[r2SCAN] Y3Ru2Tl in P4/mmm: interband ε2 (3 eV) = 12, interband ε2 (5 eV) = 7.3
[r2SCAN] Rh3Pt3Sn2 in Pmmm: interband ε2 (0.5 eV) = 21, interband ε2 (0.75 eV) = 24, interband ε2 (1 eV) = 31, interband ε2 (1.25 eV) = 37, interband ε2 (1.5 eV) = 45, interband ε2 (2 eV) = 39
[r2SCAN] In7Sb in Fm-3m: interband ε2 (0.5 eV) = 255, interband ε2 (0.75 eV) = 125, interband ε2 (1 eV) = 77, interband ε2 (1.25 eV) = 50, interband ε2 (1.5 eV) = 37, interband ε2 (2 eV) = 22
[r2SCAN] Hf2Pd3Zn in P4mm: interband ε2 (3 eV) = 13, interband ε2 (5 eV) = 15